DFT results

Compound, Space group, Method, Lattice vibrational entropy at 50 K [J/(mol K)], Lattice vibrational entropy at 100 K [J/(mol K)], Lattice vibrational entropy at 200 K [J/(mol K)], Lattice vibrational entropy at 298 K [J/(mol K)], Lattice vibrational entropy at 600 K [J/(mol K)], Lattice vibrational entropy at 1000 K [J/(mol K)]
Ba7Ti(BO3)6, R-3, r²SCAN, 80, 227, 493, 694, 1136, 1507